We ran SevenNet-l3i5 (machine-learned potential) on Zr2HfO6 (I4/mmm) and found that its volume of the conventional unit cell is 202.0 Å³ and its number of atoms in the cell is 18.
We ran PBEsol on cubic Pd$_{2}$ZnIn (Fm$\bar{3}$m) and found that its volume of the conventional unit cell (16 atoms) is 248.1 Å³ and its volume per atom is 15.51 Å³.
When monoclinic Tm$_{2}$YIn$_{3}$Te$_{6}$ (C2/m) is calculated with r²SCAN+rVV10, the volume of the conventional unit cell (Z = 2) is 785.3 Å³.
We ran r2SCAN on Nb3GeN (Cmcm) and found that its volume of the conventional unit cell is 289.6 Å³, its number of formula units Z is 4 and its volume per atom is 14.48 Å³.
We ran r²SCAN+rVV10 on BaGeS3 (P21/c) and found that its volume of the conventional unit cell is 525.4 Å³ and its number of formula units Z is 4.
We ran r2SCAN on rhombohedral In$_{3}$AlN$_{4}$ (R3m) and found that its volume of the conventional unit cell (hexagonal axes, 24 atoms) is 342.5 Å³.
We ran r²SCAN+rVV10 on Cs2LiYBi2 (P42/nmc) and found that its volume of the conventional unit cell (Z = 2) is 476.6 Å³.
When monoclinic BaWF$_{8}$ (P2$_{1}$/c) is calculated with r2SCAN, the volume of the conventional unit cell is 588.0 Å³ and the number of formula units Z is 4.
We ran PBEsol on rhombohedral ZrTa$_{6}$C$_{7}$ (R$\bar{3}$m) and found that its volume of the conventional unit cell (hexagonal axes) is 468.7 Å³, its number of formula units Z is 3 and its volume per atom is 11.16 Å³.
We ran PBE on CeZrCSe (P63mc) and found that its volume of the conventional unit cell (Z = 2) is 150.5 Å³ and its volume per atom is 18.81 Å³.
When triclinic Pb$_{2}$HgCl$_{6}$ (P$\bar{1}$) is calculated with r²SCAN+rVV10, the volume of the conventional unit cell is 231.3 Å³, the number of formula units Z is 1 and the volume per atom is 25.70 Å³.
When monoclinic KGdCuO$_{3}$ (C2/m) is calculated with r²SCAN+U+rVV10, the volume of the conventional unit cell (Z = 4) is 340.1 Å³.
When monoclinic MgBeGeSiN$_{4}$ (Pc) is calculated with r2SCAN, the volume of the conventional unit cell (Z = 2) is 158.6 Å³.
We ran PBE on NiRuAl6 (P-6m2) and found that its volume of the conventional unit cell (8 atoms) is 120.4 Å³ and its volume per atom is 15.05 Å³.
We ran HSE03 on tetragonal RhAgAuZn$_{3}$ (I4/mmm) and found that its volume of the conventional unit cell is 363.1 Å³ and its number of formula units Z is 4.
When monoclinic Li$_{5}$InO$_{4}$ (P2/m) is calculated with r2SCAN, the volume of the conventional unit cell is 91.22 Å³ and the number of atoms in the cell is 10.